Calculated properties

r2SCAN predicts that Au2NaKS4 (#83) has a mass density of 5.22 g/cc and a cohesive energy of the solid of 3.21 eV/atom.
PBEsol gives AcPt2O4 (#88) a mass density of 11.91 g/cc and a density of states at the Fermi level of 0.69 per eV per atom.
r²SCAN+rVV10 gives Cm2Ti2O5S2 (#139) a mass density of 7.26 g/cc, a ΔE vs. competing phases of -30 meV/atom and a cohesive energy of the solid of 6.65 eV/atom.
r2SCAN gives Al3MgLa2 (#166) a mass density of 4.51 g/cc, a ΔE vs. competing phases of 0 meV/atom, a cohesive energy of the solid of 3.84 eV/atom and a density of states at the Fermi level of 0.52 per eV per atom.